Calculated properties

PtPdSe$_2$S$_2$ (P2$_1$/c) by GGA-PBE (remark: doubtful: it relaxed to a cell whose proportions differ from the given one's by over 8%) → unit cell volume 284.8 Å³, number of atoms in the cell 12
Ba3Mo2O5Cl2 (I4/mmm) by HSE06 hybrid DFT → unit cell volume 427.2 Å³, number of atoms in the cell 24
Hf$_3$ZrMn$_4$Rh$_4$Ge$_4$ (P$\bar{4}$3m) by GGA-PBEsol → unit cell volume 227.5 Å³, number of formula units Z 1, volume per atom 14.22 Å³
TaAlW2Mo2 (I4/mmm) by EAM (force field) → unit cell volume (Z = 4) 396.4 Å³, volume per atom 16.52 Å³
Ga$_6$TeSe$_5$ (Cm) by PBE+D3(BJ) → unit cell volume 612.0 Å³, number of formula units Z 2, volume per atom 25.50 Å³
InGa$_3$P$_2$As$_2$ (Fmm2) by GGA-PBEsol → unit cell volume 733.0 Å³, number of atoms in the cell 32, volume per atom 22.91 Å³
SnSi3 (P1) by r2SCAN meta-GGA → unit cell volume 1922 Å³, number of atoms in the cell 80
Ti$_2$Ga (P6$_3$/mmc) by RPBE → unit cell volume 99.96 Å³, number of formula units Z 2
ScRh$_3$B$_2$ (R$\bar{3}$m) by r2SCAN meta-GGA → unit cell volume (hexagonal axes, 54 atoms) 662.0 Å³
VMnFeGa (P$\bar{4}$3m) by GGA-PBEsol → unit cell volume 183.8 Å³, number of formula units Z 4, volume per atom 11.49 Å³
Ru6Co6CuNi3 (Fmm2) by GGA-PBEsol → unit cell volume 745.5 Å³, number of atoms in the cell 64
MgZr$_4$InC$_2$ (P$\bar{6}$m2) by r2SCAN meta-GGA → unit cell volume 150.2 Å³, number of atoms in the cell 8
Ti$_2$RhSi$_2$ (P4/mbm) by r2SCAN meta-GGA → unit cell volume (10 atoms) 145.2 Å³, volume per atom 14.52 Å³
Y$_3$LuS$_4$Te$_2$ (C2) by PET-OMat-S (machine-learned potential) → unit cell volume (20 atoms) 599.0 Å³, volume per atom 29.95 Å³
Ba$_2$CaC$_6$O$_6$N$_6$ (R$\bar{3}$) by r2SCAN meta-GGA → unit cell volume (hexagonal axes) 778.7 Å³, number of formula units Z 3
La3Zn4Ge2 (C2/m) by r2SCAN meta-GGA → unit cell volume (Z = 2) 418.3 Å³, volume per atom 23.24 Å³